First-principles data

r2SCAN+rVV10 run on La3RhTe2 in I4/mmm finished: bare plasma frequency ω_pl = 2.93 eV, square root of the mean-square Fermi velocity = 3.91 ×10⁵ m/s, resistivity–mean free path product (ρλ) = 25.9 ×10⁻¹⁶ Ω m², lowest Drude plasma frequency = 1.45 eV, largest principal plasma frequency = 3.43 eV, product of bulk resistivity and mean free path (ρ_0λ) along the optimal axis = 20.4 ×10⁻¹⁶ Ω m²
r²SCAN run on Mg2Au in Pnma finished: bare plasma frequency ω_pl = 6.94 eV, square root of the mean-square Fermi velocity = 10.4 ×10⁵ m/s, resistivity–mean free path product (ρλ) = 11.0 ×10⁻¹⁶ Ω m², lowest Drude plasma frequency = 6.45 eV, largest principal plasma frequency = 7.29 eV, product of bulk resistivity and mean free path (ρ_0λ) along the optimal axis = 10.1 ×10⁻¹⁶ Ω m²
r²SCAN run on Ca2La3Ru in Immm finished: bare plasma frequency ω_pl = 2.34 eV, square root of the mean-square Fermi velocity = 2.50 ×10⁵ m/s, resistivity–mean free path product (ρλ) = 25.2 ×10⁻¹⁶ Ω m², lowest Drude plasma frequency = 1.93 eV, largest principal plasma frequency = 2.62 eV, product of bulk resistivity and mean free path (ρ_0λ) along the optimal axis = 20.8 ×10⁻¹⁶ Ω m²
r2SCAN+U run on KNiOs2O8 in C2/m finished: bare plasma frequency ω_pl = 0.49 eV, square root of the mean-square Fermi velocity = 1.17 ×10⁵ m/s, resistivity–mean free path product (ρλ) = 274 ×10⁻¹⁶ Ω m², lowest Drude plasma frequency = 0.04 eV, largest principal plasma frequency = 0.81 eV, product of bulk resistivity and mean free path (ρ_0λ) along the optimal axis = 109 ×10⁻¹⁶ Ω m²
r²SCAN run on HfNb11 in Cmmm finished: bare plasma frequency ω_pl = 6.04 eV, square root of the mean-square Fermi velocity = 4.26 ×10⁵ m/s, resistivity–mean free path product (ρλ) = 6.24 ×10⁻¹⁶ Ω m², lowest Drude plasma frequency = 5.48 eV, largest principal plasma frequency = 6.90 eV, product of bulk resistivity and mean free path (ρ_0λ) along the optimal axis = 4.77 ×10⁻¹⁶ Ω m²
r²SCAN run on BaHg2Tl2 in P42/mnm finished: bare plasma frequency ω_pl = 2.75 eV, square root of the mean-square Fermi velocity = 4.54 ×10⁵ m/s, resistivity–mean free path product (ρλ) = 32.1 ×10⁻¹⁶ Ω m², lowest Drude plasma frequency = 2.36 eV, largest principal plasma frequency = 3.39 eV, product of bulk resistivity and mean free path (ρ_0λ) along the optimal axis = 22.3 ×10⁻¹⁶ Ω m²
r²SCAN run on Co2RhSi2 in P4/mbm finished: bare plasma frequency ω_pl = 3.94 eV, square root of the mean-square Fermi velocity = 3.26 ×10⁵ m/s, resistivity–mean free path product (ρλ) = 11.0 ×10⁻¹⁶ Ω m², lowest Drude plasma frequency = 3.40 eV, largest principal plasma frequency = 4.83 eV, product of bulk resistivity and mean free path (ρ_0λ) along the optimal axis = 7.56 ×10⁻¹⁶ Ω m²
r²SCAN run on Na2U2HfS6 in C2/m finished: bare plasma frequency ω_pl = 0.38 eV, square root of the mean-square Fermi velocity = 1.79 ×10⁵ m/s, resistivity–mean free path product (ρλ) = 716 ×10⁻¹⁶ Ω m², lowest Drude plasma frequency = 0.16 eV, largest principal plasma frequency = 0.47 eV, product of bulk resistivity and mean free path (ρ_0λ) along the optimal axis = 472 ×10⁻¹⁶ Ω m²
r²SCAN run on Nb6CoGa2 in P-62m finished: bare plasma frequency ω_pl = 3.39 eV, square root of the mean-square Fermi velocity = 3.60 ×10⁵ m/s, resistivity–mean free path product (ρλ) = 16.5 ×10⁻¹⁶ Ω m², lowest Drude plasma frequency = 2.42 eV, largest principal plasma frequency = 4.77 eV, product of bulk resistivity and mean free path (ρ_0λ) along the optimal axis = 8.75 ×10⁻¹⁶ Ω m²
r²SCAN run on BaSrAgAu in F-43m finished: bare plasma frequency ω_pl = 4.45 eV, square root of the mean-square Fermi velocity = 5.57 ×10⁵ m/s, resistivity–mean free path product (ρλ) = 14.2 ×10⁻¹⁶ Ω m²
r²SCAN run on SrMg6Sn2 in P4/mmm finished: bare plasma frequency ω_pl = 4.67 eV, square root of the mean-square Fermi velocity = 8.75 ×10⁵ m/s, resistivity–mean free path product (ρλ) = 20.5 ×10⁻¹⁶ Ω m², lowest Drude plasma frequency = 4.54 eV, largest principal plasma frequency = 4.92 eV, product of bulk resistivity and mean free path (ρ_0λ) along the optimal axis = 19.6 ×10⁻¹⁶ Ω m²
r²SCAN run on BaSrAuSi3 in Fmmm finished: bare plasma frequency ω_pl = 1.59 eV, square root of the mean-square Fermi velocity = 4.36 ×10⁵ m/s, resistivity–mean free path product (ρλ) = 86.4 ×10⁻¹⁶ Ω m², lowest Drude plasma frequency = 1.23 eV, largest principal plasma frequency = 1.75 eV, product of bulk resistivity and mean free path (ρ_0λ) along the optimal axis = 69.2 ×10⁻¹⁶ Ω m²
r²SCAN run on Ca2ScSe3 in Fddd finished: bare plasma frequency ω_pl = 2.90 eV, square root of the mean-square Fermi velocity = 4.24 ×10⁵ m/s, resistivity–mean free path product (ρλ) = 25.7 ×10⁻¹⁶ Ω m², lowest Drude plasma frequency = 2.80 eV, largest principal plasma frequency = 3.00 eV, product of bulk resistivity and mean free path (ρ_0λ) along the optimal axis = 23.9 ×10⁻¹⁶ Ω m²
r²SCAN run on CrU2Se6 in P21/c finished: bare plasma frequency ω_pl = 1.25 eV, square root of the mean-square Fermi velocity = 1.84 ×10⁵ m/s, resistivity–mean free path product (ρλ) = 71.0 ×10⁻¹⁶ Ω m², lowest Drude plasma frequency = 0.86 eV, largest principal plasma frequency = 1.51 eV, product of bulk resistivity and mean free path (ρ_0λ) along the optimal axis = 55.3 ×10⁻¹⁶ Ω m²
r²SCAN run on alpha-ThSi2-type lanthanum digermanide in I41/amd finished: bare plasma frequency ω_pl = 4.22 eV, square root of the mean-square Fermi velocity = 6.57 ×10⁵ m/s, resistivity–mean free path product (ρλ) = 19.0 ×10⁻¹⁶ Ω m², lowest Drude plasma frequency = 3.95 eV, largest principal plasma frequency = 4.72 eV, product of bulk resistivity and mean free path (ρ_0λ) along the optimal axis = 16.3 ×10⁻¹⁶ Ω m²
r²SCAN run on SrIrIn3 in Imma finished: bare plasma frequency ω_pl = 2.07 eV, square root of the mean-square Fermi velocity = 3.87 ×10⁵ m/s, resistivity–mean free path product (ρλ) = 47.2 ×10⁻¹⁶ Ω m², lowest Drude plasma frequency = 1.96 eV, largest principal plasma frequency = 2.29 eV, product of bulk resistivity and mean free path (ρ_0λ) along the optimal axis = 38.4 ×10⁻¹⁶ Ω m²
r²SCAN run on CaCu6Ga2 in P4/mmm finished: bare plasma frequency ω_pl = 6.05 eV, square root of the mean-square Fermi velocity = 7.80 ×10⁵ m/s, resistivity–mean free path product (ρλ) = 10.8 ×10⁻¹⁶ Ω m², lowest Drude plasma frequency = 5.21 eV, largest principal plasma frequency = 6.43 eV, product of bulk resistivity and mean free path (ρ_0λ) along the optimal axis = 9.46 ×10⁻¹⁶ Ω m²
r²SCAN run on TiIr5 in Cmmm finished: bare plasma frequency ω_pl = 5.54 eV, square root of the mean-square Fermi velocity = 4.63 ×10⁵ m/s, resistivity–mean free path product (ρλ) = 8.21 ×10⁻¹⁶ Ω m², lowest Drude plasma frequency = 4.04 eV, largest principal plasma frequency = 6.33 eV, product of bulk resistivity and mean free path (ρ_0λ) along the optimal axis = 6.69 ×10⁻¹⁶ Ω m²
r²SCAN run on TiFe5 in Cmmm finished: bare plasma frequency ω_pl = 4.52 eV, square root of the mean-square Fermi velocity = 3.81 ×10⁵ m/s, resistivity–mean free path product (ρλ) = 10.7 ×10⁻¹⁶ Ω m², lowest Drude plasma frequency = 4.02 eV, largest principal plasma frequency = 5.03 eV, product of bulk resistivity and mean free path (ρ_0λ) along the optimal axis = 9.17 ×10⁻¹⁶ Ω m²
r²SCAN run on Sc3NiPt2In3 in P-62m finished: bare plasma frequency ω_pl = 3.89 eV, square root of the mean-square Fermi velocity = 3.74 ×10⁵ m/s, resistivity–mean free path product (ρλ) = 13.9 ×10⁻¹⁶ Ω m², lowest Drude plasma frequency = 3.03 eV, largest principal plasma frequency = 5.20 eV, product of bulk resistivity and mean free path (ρ_0λ) along the optimal axis = 8.31 ×10⁻¹⁶ Ω m²
r²SCAN run on ScPt7P2 in I4/mmm finished: bare plasma frequency ω_pl = 4.41 eV, square root of the mean-square Fermi velocity = 6.95 ×10⁵ m/s, resistivity–mean free path product (ρλ) = 19.0 ×10⁻¹⁶ Ω m², lowest Drude plasma frequency = 4.27 eV, largest principal plasma frequency = 4.67 eV, product of bulk resistivity and mean free path (ρ_0λ) along the optimal axis = 17.2 ×10⁻¹⁶ Ω m²
r²SCAN run on W4MoCr in P4/mmm finished: bare plasma frequency ω_pl = 6.55 eV, square root of the mean-square Fermi velocity = 7.22 ×10⁵ m/s, resistivity–mean free path product (ρλ) = 8.71 ×10⁻¹⁶ Ω m², lowest Drude plasma frequency = 6.53 eV, largest principal plasma frequency = 6.56 eV, product of bulk resistivity and mean free path (ρ_0λ) along the optimal axis = 8.41 ×10⁻¹⁶ Ω m²
r²SCAN run on EuIrSn2 in Cmcm finished: bare plasma frequency ω_pl = 2.89 eV, square root of the mean-square Fermi velocity = 3.85 ×10⁵ m/s, resistivity–mean free path product (ρλ) = 24.3 ×10⁻¹⁶ Ω m², lowest Drude plasma frequency = 2.01 eV, largest principal plasma frequency = 3.80 eV, product of bulk resistivity and mean free path (ρ_0λ) along the optimal axis = 14.3 ×10⁻¹⁶ Ω m²
r²SCAN run on Sr2Ag4ZnAl3 in P-4m2 finished: bare plasma frequency ω_pl = 5.05 eV, square root of the mean-square Fermi velocity = 6.60 ×10⁵ m/s, resistivity–mean free path product (ρλ) = 13.7 ×10⁻¹⁶ Ω m², lowest Drude plasma frequency = 4.60 eV, largest principal plasma frequency = 5.26 eV, product of bulk resistivity and mean free path (ρ_0λ) along the optimal axis = 12.0 ×10⁻¹⁶ Ω m²